amorphous In49Zn26Sn25 oxide by r2SCAN+rVV10 (remark: a learned potential made the glass) -> average Born dynamical charge of indium 3.26 e, average Born dynamical charge of oxygen -2.11 e, average Born dynamical charge of tin 4.01 e, average Born dynamical charge of zinc 2.15 e
amorphous In₂O₃-SnO₂ (molar ratio 51.5:48.5) by r2SCAN+rVV10 (remark: a learned potential made the glass) -> average Born dynamical charge of indium 3.30 e, average Born dynamical charge of oxygen -2.13 e, average Born dynamical charge of tin 4.01 e
amorphous Hf56Ta34Ba10 oxide by r2SCAN+rVV10 (remark: a learned potential made the glass) -> average Born dynamical charge of barium 2.91 e, average Born dynamical charge of hafnium 5.03 e, average Born dynamical charge of oxygen -2.44 e, average Born dynamical charge of tantalum 5.68 e
amorphous Te₄₆Ga₂₇Si₁₉Sb₈ by r2SCAN+rVV10 (remark: a learned potential made the glass) -> average Born dynamical charge of gallium 2.21 e, average Born dynamical charge of antimony 1.07 e, average Born dynamical charge of silicon 0.54 e, average Born dynamical charge of tellurium -1.71 e
amorphous Zn62Ge30In8 oxide by r2SCAN+rVV10 (remark: a learned potential made the glass) -> average Born dynamical charge of germanium 3.34 e, average Born dynamical charge of indium 3.21 e, average Born dynamical charge of oxygen -1.92 e, average Born dynamical charge of zinc 2.13 e
amorphous Hf84Mg16 oxynitride with 49% N by r2SCAN+rVV10 (remark: a learned potential made the glass) -> average Born dynamical charge of hafnium 4.79 e, average Born dynamical charge of magnesium 2.16 e, average Born dynamical charge of nitrogen -3.27 e, average Born dynamical charge of oxygen -2.66 e
amorphous Al47B34Si19 oxynitride with 5% N by r2SCAN+rVV10 (remark: a learned potential made the glass) -> average Born dynamical charge of aluminum 2.78 e, average Born dynamical charge of boron 2.18 e, average Born dynamical charge of nitrogen -1.96 e, average Born dynamical charge of oxygen -1.70 e, average Born dynamical charge of silicon 3.19 e
amorphous B₂O₃–SiO₂–BaO (46 mol% B₂O₃, 29.2 mol% SiO₂, 24.8 mol% BaO) by r2SCAN+rVV10 (remark: a learned potential made the glass) -> average Born dynamical charge of boron 2.23 e, average Born dynamical charge of barium 2.62 e, average Born dynamical charge of oxygen -1.65 e, average Born dynamical charge of silicon 3.24 e
amorphous HfO₂–Y₂O₃–Al₂O₃ (62.1 mol% HfO₂, 19.3 mol% Y₂O₃, 18.6 mol% Al₂O₃) by r2SCAN+rVV10 (remark: a learned potential made the glass) -> average Born dynamical charge of aluminum 2.90 e, average Born dynamical charge of hafnium 4.77 e, average Born dynamical charge of oxygen -2.31 e, average Born dynamical charge of yttrium 3.81 e
amorphous Al₂₅O₆₂.₅Si₁₂.₅ by r2SCAN+rVV10 (remark: a learned potential made the glass) -> average Born dynamical charge of aluminum 2.79 e, average Born dynamical charge of oxygen -1.76 e, average Born dynamical charge of silicon 3.23 e
amorphous P₁₀Se₈₀Te₁₀ by r2SCAN+rVV10 (remark: a learned potential made the glass) -> average Born dynamical charge of phosphorus 1.74 e, average Born dynamical charge of selenium -0.38 e, average Born dynamical charge of tellurium 1.20 e